{"formula": "Cs₂HgP", "sg": "No. 166", "xc": "r2SCAN+rVV10", "enthalpy of formation [eV/atom]": -0.4}
{"formula": "Mg₂Rb₃S₆U", "sg": "No. 12", "xc": "r2SCAN+rVV10", "nearest-neighbour U–S distance [Å]": 2.64, "nearest-neighbour Mg–S distance [Å]": 2.66, "nearest-neighbour Rb–S distance [Å]": 3.26}
{"formula": "Ni₅Ti₃", "sg": "No. 123", "xc": "DFT (r2SCAN)", "perceptual lightness L*": 77, "color coordinate a*": -1, "b* (CIELAB color)": -5, "CIE 1976 a,b chroma": 5}
{"formula": "Ga₄Ir₄Sr₃", "sg": "No. 217", "xc": "DFT (r2SCAN)", "plasma frequency [eV]": 2.37, "Fermi-surface rms average of v_F [×10⁵ m/s]": 3.09, "product of electrical resistivity ρ and carrier mean free path λ [×10⁻¹⁶ Ω m²]": 29.4}
{"formula": "MoAs2S", "sg": "C2/m", "xc": "DFT (r2SCAN)", "average Bader charge of Mo [e]": 1.01, "average Bader charge of As [e]": -0.15, "average Bader charge of S [e]": -0.71}
{"formula": "amorphous Si₂₁.₄Sr₆.₃B₅.₅Al₃.₇O₆₃", "xc": "r2SCAN with HSE06's shift", "remark": "a learned potential made the glass", "computed Tauc band gap [eV]": 6.824, "index of refraction at 633 nm": 1.533}
{"formula": "CuC₂S₂O₆F₆ (Cu(OTf)2)", "sg": "No. 2", "case": "(100)-oriented surface, CS termination above OF, from the bulk band edges", "xc": "r2SCAN+rVV10", "conduction band minimum below the vacuum level [eV]": 5.4}
{"formula": "InAlN2", "sg": "Pmc21", "xc": "r2SCAN+rVV10 with independent particles and HSE06's gap, at long wavelengths", "zero-frequency birefringence at the independent-particle level": 0.058, "long-wavelength refractive index (IPA)": 2.26}
{"formula": "MnO₃Rb₂", "sg": "No. 63", "xc": "r2SCAN + spin-orbit coupling", "Mn orbital moment for magnetization along the a axis [Bohr magnetons]": -0.021}
{"formula": "S", "sg": "C2/c", "xc": "r2SCAN+D3(BJ)", "directional harmonic mean hole mass ⟨1/m_h*⟩⁻¹ [m_e]": 0.469}
{"formula": "Ba₂GeSe₂Te₂", "sg": "No. 11", "case": "mobile holes (h⁺)", "xc": "r2SCAN + spin-orbit coupling", "remark": "The undoped crystal's own electrons and holes change the coefficient by 10 μV/K or more up to 10¹⁸ per cm³ at 900 K, and the second set's often at heavier doping and lower temperature too. Those values hang on the gap, and on giving electrons and holes the same relaxation time. r2SCAN usually makes a gap too narrow. HSE06 gives these bands a gap of 1.42 eV", "Seebeck coefficient (1e+18 cm⁻³ doping, 900 K) [uV/K]": 531, "Seebeck coefficient (1e+19 cm⁻³ doping, 900 K) [uV/K]": 389, "Seebeck coefficient (1e+20 cm⁻³ doping, 900 K) [uV/K]": 204, "Seebeck coefficient (1e+21 cm⁻³ doping, 900 K) [uV/K]": 66}
{"formula": "CH₆MnN₁₀", "sg": "No. 14", "xc": "hybrid DFT (HSE06)", "computed E_g^dir [eV]": 4.07}
{"formula": "InAs(001) contacted by WIr₃", "xc": "DFT (r2SCAN)", "interfacial energy γ [J/m²]": 1.33}
{"formula": "F₆TiV", "sg": "No. 225", "case": "(100)-oriented surface, F termination above TiVF₄", "xc": "r2SCAN+U", "directionally averaged tensile surface stress [N/m]": 0.0}
{"formula": "Ti₂O₃(0001) on a ZnTe(110) substrate, coincidence cell 3", "xc": "r2SCAN+rVV10", "remark": "this method failed a lab check: work of separation", "work of separation [J/m²]": 1.15}
{"formula": "Zn4Si", "sg": "Im-3m", "xc": "HISS", "density of states N(E) averaged over approximately E_F ± 0.2 eV [states/eV per atom]": 0.273}
{"formula": "Cu₂SSe₃SnZn", "sg": "No. 8", "xc": "DFT (r2SCAN)", "second-order elastic constant C44 [GPa]": 38.1, "second-order elastic constant C55 [GPa]": 38.9, "second-order elastic constant C66 [GPa]": 16.4, "second-order elastic constant C15 [GPa]": 0.1, "second-order elastic constant C25 [GPa]": 0.0, "second-order elastic constant C35 [GPa]": -0.2}
{"formula": "Cu3Si", "sg": "Pmmn", "xc": "DFT (r2SCAN)", "optical reflectivity R at 450 nm [%]": 52, "optical reflectivity R at 550 nm [%]": 41, "optical reflectivity R at 633 nm [%]": 41, "optical reflectivity R at 650 nm [%]": 46}
{"formula": "Au₂RhSc₃", "sg": "No. 123", "xc": "SevenNet-0 (machine-learned potential)", "enthalpy of formation [eV/atom]": -0.9}
{"formula": "Ga₃Ti₅Zn", "sg": "No. 193", "xc": "DFT (r2SCAN)", "3d-projected local density of states at the Fermi level per eV per titanium atom": 1.01, "3d-projected local density of states at the Fermi level per eV per zinc atom": 0.009, "4s-projected local density of states at the Fermi level per eV per gallium atom": 0.009, "4p-projected local density of states at the Fermi level per eV per gallium atom": 0.14}
{"formula": "CeOs2B2", "sg": "Fddd", "xc": "DFT (r2SCAN)", "magnetic moment at the Ce site [Bohr magnetons]": 0.54, "magnetic moment at the Os site [Bohr magnetons]": -0.04}
{"formula": "K₃NbS₄", "sg": "No. 62", "xc": "r2SCAN + spin-orbit coupling", "valence-band spin-splitting energy [meV]": 0.00, "spin-splitting parameter α of the valence band [eV Å]": 0.00, "CB spin splitting [meV]": 0.00, "spin-splitting parameter α of the conduction band [eV Å]": 0.00}
{"formula": "Co₂La₅Zn₂", "sg": "No. 64", "xc": "DFT (r2SCAN)", "mean atomic volume [Å3/atom]": 26}
{"formula": "MnSe₄SnTl₂", "sg": "No. 121", "xc": "r2SCAN + spin-orbit coupling", "magnetic anisotropy energy density [MJ/m³]": 0.017, "MAE [meV per magnetic atom]": 0.023}